Computed values

When BiAg6Au2 in Immm, no. 71 is calculated with MACE-MPA-0 (machine-learned potential), the unit-cell volume is 351.0 Å³ and the number of atoms in the cell is 18.

When RuMnNbGe in F-43m, no. 216 is calculated with r²SCAN, the unit-cell volume (16 atoms) is 220.6 Å³ and the volume per atom is 13.79 Å³.

When ilmenite SnCdO3 is calculated with PET-MAD-S 1.6 (machine-learned potential), the unit-cell volume (hexagonal axes) is 390.1 Å³, the number of formula units Z is 6 and the volume per atom is 13.00 Å³.

When VSnCuS4 in Imma, no. 74 is calculated with r²SCAN, the unit-cell volume (28 atoms) is 533.7 Å³.

We ran rVV10 on Au2Se2BrCl in P1, no. 1 and found that its unit-cell volume is 166.5 Å³, its number of formula units Z is 1 and its volume per atom is 27.74 Å³.

When Sn2ZrBa3O9 in Cmmm, no. 65 is calculated with vdW-DF-cx, the unit-cell volume is 437.7 Å³ and the number of atoms in the cell is 30.

When Mn3V2Ge2 in R3m, no. 160 is calculated with r²SCAN, the unit-cell volume (hexagonal axes, 21 atoms) is 311.0 Å³.

When AgBi5Ta4O18 in Cm is calculated with HSE06, the unit-cell volume is 771.1 Å³ and the number of formula units Z is 2.

We ran r²SCAN on Y2V4Al3C3 in C2/c and found that its unit-cell volume is 684.0 Å³ and its number of formula units Z is 4.

When Co2Ba2O5 in I4/mmm, no. 139 is calculated with r²SCAN+U, the unit-cell volume is 256.3 Å³, the number of atoms in the cell is 18 and the volume per atom is 14.24 Å³.

We ran r²SCAN on Zr12MgCa7O32 in Cm, no. 8 and found that its unit-cell volume (104 atoms) is 1472 Å³.

When Mn2LaSbAs in Cmcm, no. 63 is calculated with PBEsol, the unit-cell volume (20 atoms) is 386.7 Å³.

When RhPtNi3Al10 in Pm is calculated with r²SCAN, the unit-cell volume is 237.1 Å³ and the number of atoms in the cell is 15.

When Mn6Ni5Rb6O23 in P1, no. 1 is calculated with r²SCAN+U, the unit-cell volume (Z = 1) is 536.0 Å³.

When ScZr3 in Pm-3m, no. 221 is calculated with LDA, the unit-cell volume (4 atoms) is 86.17 Å³.

When Zn2CoLa in Cmcm, no. 63 is calculated with PBE, the unit-cell volume (Z = 4) is 298.1 Å³.

When AlZn3La in I4mm, no. 107 is calculated with SCAN+rVV10, the unit-cell volume (Z = 2) is 192.4 Å³.

We ran PET-OMAD-S (machine-learned potential) on RhCaSb2 in P4/nmm, no. 129 and found that its unit-cell volume is 184.8 Å³ and its number of atoms in the cell is 8.

We ran HSE06 on Ce2FeNiN in P4/mmm and found that its unit-cell volume (Z = 1) is 83.42 Å³ and its volume per atom is 16.68 Å³.

When BiAl2SbO8 in Immm, no. 71 is calculated with HSE06, the unit-cell volume is 253.7 Å³ and the number of formula units Z is 2.

We ran LDA on TiRuRhTl in F-43m and found that its unit-cell volume (16 atoms) is 246.0 Å³.

We ran PBEsol on YLa2O3 in P-3m1, no. 164 and found that its unit-cell volume is 92.89 Å³, its number of formula units Z is 1 and its volume per atom is 15.48 Å³.

We ran PBEsol on Mn2InN in P63/mmc and found that its unit-cell volume (Z = 2) is 95.60 Å³ and its volume per atom is 11.95 Å³.

We ran PET-MAD-S 1.6 (machine-learned potential) on AgBaBr6 in C2/m, no. 12 and found that its unit-cell volume is 513.7 Å³, its number of atoms in the cell is 16 and its volume per atom is 32.11 Å³.